{"formula": "tetragonal rubidium tetraperoxoniobate", "sg": "I-42m, tetragonal", "xc": "r²SCAN", "cell volume V (Z = 2) [Å³]": 401.3}
{"formula": "trigonal GaAlAs2", "sg": "P3m1, trigonal", "xc": "revTPSS", "cell volume (12 atoms) [Å³]": 274.7}
{"formula": "Ruddlesden-Popper Ba2SnO4", "sg": "I4/mmm", "xc": "BLYP", "unit cell volume (14 atoms) [Å³]": 250.6}
{"formula": "tetragonal SiS4", "sg": "I-42d, tetragonal", "xc": "r2SCAN+rVV10", "unit cell volume (Z = 4) [Å³]": 479.0, "volume per atom [Å³]": 23.95}